Computed values

| Formula | Symmetry | Functional | Result |
|---|---|---|---|
| orthorhombic Sc2Se3 | #70 | r2SCAN | unit cell volume (80 atoms) 1940 Å³ |
| orthorhombic Sr2Co2O5 | #26 | r2SCAN+U | unit cell volume 479.5 Å³; number of atoms in the cell 36 |
| hexagonal Ti2Mo5S13 | #176 | r2SCAN | unit cell volume (80 atoms) 1442 Å³ |
| Zn2SSe | R3m | PET-MAD-S 1.6 (machine-learned potential) | unit cell volume (hexagonal axes) 253.5 Å³; number of formula units Z 3 |
| Rb4STe | R-3m | WC | unit cell volume (hexagonal axes) 790.1 Å³; number of formula units Z 3; volume per atom 43.90 Å³ |
| GeO2 | Pccn | PBEsol | unit cell volume 386.6 Å³; number of atoms in the cell 24; volume per atom 16.11 Å³ |
| LaMg2I7 | Cmcm | HSE06+D3 | unit cell volume (Z = 4) 1389 Å³ |
| β-Ca3N2 | - | PBEsol | unit cell volume (hexagonal axes, Z = 6) 531.8 Å³ |
| monoclinic FeGeF7 | #14 | r2SCAN+U+rVV10 | unit cell volume 457.9 Å³; number of formula units Z 4 |
| trigonal GaAl2N2P | #156 | PET-OMAD-S (machine-learned potential) | unit cell volume 81.56 Å³; number of atoms in the cell 6 |
| Nb5Ga2Al15 | Cmmm | r2SCAN | unit cell volume (Z = 2) 696.1 Å³; volume per atom 15.82 Å³ |
| BiSbSeTe2 | R3m | r2SCAN+D3(BJ) | unit cell volume (hexagonal axes) 477.8 Å³; number of formula units Z 3 |